Compound, Space group, Functional, Theoretical density [g/cc], Atomization energy per atom [eV/atom], N(EF) [per eV per atom]
SrOsSi, P4/nmm, r2SCAN meta-GGA, 6.74, 5.33, 0.31